First-principles data

Zr2Rh4Zn3 in C2/m by DFT-r2SCAN → conventional cell volume 275.8 Å³, number of atoms in the cell 18